DFT results

compound  theory  remark  density [g/cm³]  E [GPa]  mean cationic coordination number ⟨CN⟩  mean bond length ⟨d⟩ [Å]  ΔE_f [eV atom⁻¹]
amorphous Si44B37P19 oxide  r2SCAN+rVV10  a learned potential made the glass  2.127  46.674  3.676  1.530  -2.660